First-principles data

Task: estimate the r²SCAN+rVV10 result for As2Ba2Mn (space group Ibam, #72).
Answer: phonon cutoff frequency 222 cm^-1, highest longitudinal-optic mode frequency at the Brillouin zone centre 222 cm^-1, arithmetic mean of the phonon frequencies 117 cm^-1, Debye temperature θ_D from the average phonon frequency 225 K, maximum phonon gap width Δω_max 9 cm^-1 and zero-point vibrational energy (ZPVE) 21.8 meV/atom

Task: estimate the HSE06 result for BiCdIn3 (space group P21/m, #11) (remark: doubtful).
Answer: electronic DOS in a window of about ±0.2 eV centered on the Fermi energy 0.399 states/eV per atom

Task: estimate the r²SCAN+SOC result for p-type conduction in AlSe2Tl (space group I4/mcm, #140) (remark: The undoped crystal's own electrons and holes change the coefficient by 10 μV/K or more up to 10¹⁸ per cm³ at 600 K and up to 10¹⁹ at 900 K, and the second set's often at heavier doping and lower temperature too. Those values hang on the gap, and on giving electrons and holes the same relaxation time. r2SCAN usually makes a gap too narrow. HSE06 gives these bands a gap of 0.79 eV).
Answer: peak thermoelectric power factor per relaxation time at 300 K 8.6 ×10¹⁰ W/(m K² s), peak thermoelectric power factor per relaxation time at 600 K 18 ×10¹⁰ W/(m K² s) and peak thermoelectric power factor per relaxation time at 900 K 26 ×10¹⁰ W/(m K² s)

Q: What does r²SCAN give for Ag3LiO2 (space group Ibam, #72)?
A: The C44 is 26.1 GPa, the C55 is 10.9 GPa and the C66 is 18.6 GPa.

Task: estimate the r²SCAN result for La10N3Sn4 (space group I4/mmm, #139).
Answer: enthalpy of formation -1.12 eV/atom

Task: estimate the r²SCAN result for BMg2Pd4Pt2 (space group I4/mmm, #139).
Answer: absorption cross section per particle volume (C_abs/V) for a small sphere immersed in water, 400 to 700 nm 18 μm²/μm³ and absorption cross section per particle volume (C_abs/V) for a small sphere immersed in water, 700 to 1350 nm 3.6 μm²/μm³

Q: What does r²SCAN with HSE06 band edges give for substitutional erbium on the calcium site (Er_Ca) in Ba2C6CaN6O6 (space group R-3, #148) (chemical potentials set by the host's decomposition products)?
A: The defect formation energy at mid-gap is 0.47 eV.

Q: What does r²SCAN give for Ca2OSe (space group C2/m)?
A: The calculated VBM–CBM gap is 2.21 eV.

Task: estimate the r²SCAN result for MnPZr (space group P21/m, #11).
Answer: average Bader charge of Zr 1.47 e, average Bader charge of Mn 0.24 e and average Bader charge of P -1.71 e

Task: estimate the r²SCAN result for Ca4Ag3Sn (space group R-3m).
Answer: electric field gradient V_zz at Sn 0.83 ×10²¹ V/m² and Sn quadrupolar asymmetry parameter η_Q 0.00

Q: What does PBEsol give for CdLiPS4 (space group I-4, #82)?
A: The enthalpy of formation is -0.64 eV/atom.

Q: What does r²SCAN give for SmRhSn (space group P-62m)?
A: The u_rms of Sm along c at 298 K is 0.090 Å, the √⟨u_⊥c²⟩ of Sm at 298 K is 0.090 Å, the u_rms of Rh along c at 298 K is 0.104 Å, the √⟨u_⊥c²⟩ of Rh at 298 K is 0.090 Å, the u_rms of Sn along c at 298 K is 0.095 Å and the √⟨u_⊥c²⟩ of Sn at 298 K is 0.086 Å.